DFT results

At the r2SCAN with HSE06 band edges level, V vacancy in scheelite-type LuVO4 in I41/a (in the growth that favours it most) (remark: further charges may be stable) shows a formation energy in the +2 charge state with the Fermi level at the valence band maximum of 2.66 eV, a formation energy in the +1 charge state with the Fermi level at the valence band maximum of 4.21 eV, a formation energy in the 0 charge state with the Fermi level at the valence band maximum of 6.34 eV, a formation energy in the -1 charge state with the Fermi level at the valence band maximum of 8.83 eV, a formation energy in the -2 charge state with the Fermi level at the valence band maximum of 11.47 eV and a formation energy in the -3 charge state with the Fermi level at the valence band maximum of 14.53 eV. At the r2SCAN level, PdLa2BaO5 in #127 (at 300 kelvin) shows a cubic force at classical thermal amplitudes (% of harmonic) of 16, a percent 4-phonon contribution to τ⁻¹ of heat-carrying phonons of 12 and a Wigner coherence term as a percentage of total κL of 17. At the derived from HSE06, and from the study of self-trapping (r2SCAN, with the carrier's self-interaction removed), with any spin-orbit correction level, Hf2TiO6 in P21/c shows a calculated self-trapped electron level above the VBM (any SOC correction included in the gap) of 3.71 eV. At the r2SCAN level, CaPdIrO6 in P-31c (at 600 K) shows a lattice contribution to the thermal conductivity of 4.7 W/m·K, an isotopically pure κph of 4.7 W/m·K, a lattice thermal conductivity of a polycrystal with 100 nm grains of 3.8 W/m·K, a thermal diffusivity α (lattice only) of 1.6 mm²/s, a constant-volume volumetric heat capacity ρc_v of 2.98 MJ/(m³ K) and a heat-capacity-weighted anharmonic phonon linewidth as a percentage of frequency of 2.0. At the r2SCAN+rVV10 shifted to the HSE06 gap level, ScRbGeSe3 in #11 shows a long-wavelength index of refraction of 2.73, a high-frequency relative permittivity of 7.46, a RI at 589 nm of 3.41, a Δn(λ → ∞) of 0.561, a Δn at 589 nm of 1.773 and a direct absorption onset at α = 1 μm⁻¹ of 1.67 eV. According to PET-OMAD-S (machine-learned potential), Pt2SrSbGe in #129 has a formation enthalpy of -0.76 eV/atom. According to r2SCAN+rVV10, Rb2U2SnSe6 in C2/m has an abs(m_spin) on U (SOC) of 1.90 Bohr magnetons and a net spin magnetisation including spin-orbit coupling of 3.77 μB per formula unit. At the HSE06 level, MnAlO(PO4) in P21/c shows a calculated direct band gap of 4.85 eV. At the r2SCAN+rVV10 level, Pnnm CaCl2(110) on F-43m InP(110) shows a separation work of 0.423 J/m^2, a shortest distance across the interface of 2.63 Å and an interface dipole of 0.377 eV. According to HSE06, C18H16N2S3 in #15 has a calculated direct band gap of 4.32 eV and a calculated Eg^SOC of 4.31 eV. At the r2SCAN+rVV10 level, La6As2TeSe3 in #12 shows a shear modulus of 38.5 GPa, an elastic modulus (E) of 97.9 GPa, a Poisson coefficient of 0.27, a ρ of 6.33 g/cm3, a bulk modulus of 70.8 GPa and a universal anisotropy index A^U of 1.9. At the r2SCAN+SOC level, holes in GaMg2AgS4 in #121 shows a peak τ-scaled power factor σS²/τ at room temperature of 19 ×10¹⁰ W/(m K² s), a peak τ-scaled power factor σS²/τ at 600 K of 28 ×10¹⁰ W/(m K² s) and a peak τ-scaled power factor σS²/τ at 900 K of 33 ×10¹⁰ W/(m K² s). According to r2SCAN+rVV10, C9H15NO in #4 has a me* of 3.20 m_0. According to r2SCAN, Ba2Ti3Nb4O18 in P21/c has an electron effective mass m* along a direction tilted 14° from the reciprocal axis a* of 1.1 m_0, an electron effective mass along the b axis of 2.0 m_0 and an effective mass mn* for electrons 14° away from the c axis of 2.3 m_0. According to r2SCAN, IrTl3F6 in #71 has an electron effective mass along the a axis of 0.51 m_0, an electron effective mass along the b axis of 0.54 m_0 and a me* along c of 0.65 m_0. According to r2SCAN, Pd3TiSr2Sb4 in #115 has a bulk modulus of 80 GPa. According to r2SCAN+rVV10, BiAu2Li in #63 has a ρ of 12.88 g/cm3, a formation energy with respect to competing phases of 53 meV per atom, an energy of cohesion of 3.17 eV/atom and a total DOS at the Fermi energy of 0.33 per eV per atom. At the HSE06 level, K3Ta3O6(BO3)2 in P-62m shows a calculated direct band gap of 4.39 eV. In experiments on K3Ta3O6(BO3)2 (P-62m), the band gap is 4.0 eV (tungsten bronze). According to r2SCAN, Ta6Cr7 in R-3m has an unscreened free-electron (Drude) plasma energy of 2.97 eV, a lowest principal unscreened plasma frequency of 2.42 eV, a lowest plasmon energy of 9.84 eV, a solar absorptance αs (opaque) of 38 %, a daylight transmittance of a 10 nm film of 10 % and a width of the photon-energy range with hyperbolic dispersion of 0.00 eV. At the r2SCAN level, AuAgSe in #67 shows a mean atomic volume of 22.9 Å³ per atom. According to r2SCAN+SOC, BaY2F8 in I-42m has a spin-splitting energy ΔE (VB) of 5 meV and a SOC-induced conduction-band spin splitting of 0.00 meV. At the r2SCAN level, Fe4MoZr in #216 shows a DOS(EF) of 0.80 per eV per atom. At the rev-vdW-DF2 level, As2SSe2 in #12 shows a mean atomic volume of 22.7 Å³ per atom. At the r2SCAN level, BaBi2Ga2O7 in C2 shows an average Bader charge of Ba of 1.69 e, an average Bader charge of Bi of 1.78 e, an average Bader charge of Ga of 1.90 e and an average Bader charge of O of -1.29 e.